compound, symmetry, case, method, result
strontium ruthenium oxide SrRuO₃, "C222₁, no. 20", "V_Sr⁰ (5-fold site), 40-atom cell, from the pure elements", DFT-r2SCAN, defect formation energy 6.41 eV
intermetallic Ca₂RhIr₃Sn₄, "P-4m2, no. 115", "V_Ir⁰ (4-fold site), 30-atom cell", DFT-HSE06, electronic DOS in a window of about ±0.4 eV centered on the Fermi energy 0.389 states/eV per atom
intermetallic ScTiGa, "P4/nmm, no. 129", -, DFT-r2SCAN, absorptive part of the interband relative permittivity at 0.5 eV 26; absorptive part of the interband relative permittivity at 0.75 eV 28; absorptive part of the interband relative permittivity at 1 eV 34; absorptive part of the interband relative permittivity at 1.25 eV 35; absorptive part of the interband relative permittivity at 1.5 eV 34; absorptive part of the interband relative permittivity at 2 eV 14
calcium iron rhodium germanide CaFeRhGe₂, "I-4m2, no. 119", -, DFT-r2SCAN, PDOS(E_F) of calcium 3d orbitals per eV per atom of Ca 0.17; PDOS(E_F) of iron 3d orbitals per eV per atom of Fe 0.74; PDOS(E_F) of rhodium 4d orbitals per eV per atom of Rh 0.40; PDOS(E_F) of germanium 4s orbitals per eV per atom of Ge 0.022; PDOS(E_F) of germanium 4p orbitals per eV per atom of Ge 0.19
2H-CrS2, P63/mmc, -, r2SCAN+rVV10, E_form -0.71 eV per atom
Zn₃S₂Se, "P6₃mc, no. 186", at 8 GPa, GW (G₀W₀@r2SCAN), calculated direct band gap 3.421 eV
vanadium gallium antimonide V₁₂Ga₃Sb, "Pmmm, no. 47", -, DFT-r2SCAN, net magnetization 0.00 μB per atom
Er2Ni2In, Cmmm, -, DFT-r2SCAN, second-order elastic constant C11 120 GPa; second-order elastic constant C12 73.9 GPa; second-order elastic constant C13 77.6 GPa; second-order elastic constant C22 148 GPa; second-order elastic constant C23 54.6 GPa; second-order elastic constant C33 120 GPa
C₁₄H₈Cl₂FeN₅S₂, "P-1, no. 2", -, r2SCAN+rVV10, average volume per atom 12.8 Å³ per atom
hafnium telluride Hf₂Te₅, "P2₁/m, no. 11", -, r2SCAN+rVV10, calculated density 7.82 g cm⁻³; E_hull (compound itself excluded from the hull) 15 meV per atom; atomization energy per atom 4.53 eV per atom; DOS(E_F) 0.23 per eV per atom
La4O2Te3S, Cm, -, evGW0@r2SCAN, calculated E_gap 1.44 eV
Sc3Pd2Ga7, Cmmm, -, DFT-r2SCAN, color coordinate L* 80; CIELAB a* 0.00; CIE b* 2; chroma C* 2